Fe3Co(100) surface (P4/mmm) by r2SCAN → O adsorption energy (r2SCAN) -1.137 eV